According to r2SCAN+D3(BJ)-ATM, monoclinic In₄Se₅S (Cm, monoclinic) has an energy of mixing from In2S3 and In2Se3 in the Cm structure of 4.514 meV/atom.